DFT results

When CoNi3Cu3 [I4mm] is calculated with PBEsol+DMFT, the electronic specific heat coefficient C_el/T is 96.53 mJ/(mol K²).
We ran PBEsol+DMFT on CrWN2 [Cm] (under biaxial strain of -2.25% in the (001) plane, other dimensions fixed) and found that its electronic specific heat coefficient C_el/T is 21.100 mJ/(mol K²).
We ran PBEsol+DMFT on BaIrRhO6 [P312] and found that its electronic specific heat coefficient C_el/T is 8.307 mJ/(mol K²).
We ran DFT (r2SCAN) on Sr3Cu4Sn4 [I-43m] and found that its convex hull distance ΔE_hull is 119 meV per atom, its cohesive energy (E_coh) is 3.43 eV atom⁻¹, its DOS at the Fermi level is 0.44 per eV per atom, its γ_band is 11.3 mJ/(mol K²), its calculated density is 6.25 g/cm³ and its ΔE_f with SOC is -0.341 eV atom⁻¹.
When PdPt8B5 [C2/m] is calculated with DFT (r2SCAN), the convex hull distance ΔE_hull is 70 meV per atom, the cohesive energy (E_coh) is 5.96 eV atom⁻¹, the DOS at the Fermi level is 0.18 per eV per atom, the γ_band is 6.0 mJ/(mol K²), the calculated density is 15.88 g/cm³ and the ΔE_f with SOC is -0.180 eV atom⁻¹.
When Ba2Ag3AuZn4 [P-4m2] is calculated with DFT (r2SCAN), the convex hull distance ΔE_hull is 55 meV per atom, the cohesive energy (E_coh) is 2.48 eV atom⁻¹, the DOS at the Fermi level is 0.42 per eV per atom, the γ_band is 9.8 mJ/(mol K²), the calculated density is 7.60 g/cm³ and the ΔE_f with SOC is -0.281 eV atom⁻¹.
We ran DFT (r2SCAN) on solid Au10In3 and found that its volume change on formation from the elements is -6.59 %, its formation enthalpy is -165 kJ/mol, its energy above competing phases is -1.6 kJ/mol, its Young's modulus E is 48.6 GPa, its volume modulus of elasticity is 131 GPa and its shear modulus is 17 GPa.
When MnTi2GeO6 [R3] is calculated with r2SCAN+U, the isochoric molar heat capacity at 50 K is 29 J/(mol K), the isochoric molar heat capacity at 100 K is 82 J/(mol K), the isochoric molar heat capacity at 200 K is 159 J/(mol K), the isochoric molar heat capacity at 298 K is 197 J/(mol K), the isochoric molar heat capacity at 600 K is 234 J/(mol K) and the isochoric molar heat capacity at 1000 K is 244 J/(mol K).